DFT results

| compound | space group | theory | remark | result |
|---|---|---|---|---|
| Rb2BaPaSe4 | P2/m, No. 10 | r²SCAN+rVV10 | - | energy above hull 16 meV/atom; cohesive energy 4.50 eV/atom; density 5.12 g/cm³; formation energy with spin-orbit coupling -1.806 eV/atom |
| Ag2MgSiTe4 | I-4, No. 82 | HSE06 | - | computed band gap 1.8 eV |
| YSc2RhAl3Si2 | Amm2, No. 38 | r2SCAN | - | colour CIELAB (L*) 75; colour CIELAB (a*) 2; colour CIELAB (b*) -2; colour CIELAB (C*) 3 |
| a-In0.08As0.2Te0.26Se0.46 | - | r²SCAN+rVV10 | a learned potential made the glass | harmonic heat capacity (500 K) 0.263 J/(g K); harmonic heat capacity (600 K) 0.264 J/(g K) |